## C17H14O2 (Cc, No. 9)
r²SCAN+rVV10 results
cell volume V: 1208 Å³
number of formula units Z: 4

## ScPtGaSi (Amm2, No. 38)
DFT (r2SCAN) results
unit cell volume: 258.4 Å³
number of formula units Z: 4
volume per atom: 16.15 Å³